Ba4Sn2As5 (space group P2/m)
functional: PET-OMat-S (machine-learned potential)
ΔEf: -0.71 eV per atom